compound	symmetry	theory	cell volume V (4 atoms) [Å³]
tetragonal BaTeSe₂	P4mm	DFT-PBEsol	121.3